First-principles data

Calculations on LaMg8Al4 in I4/mmm with DFT (r2SCAN) yield a bulk modulus B0 of 53 GPa.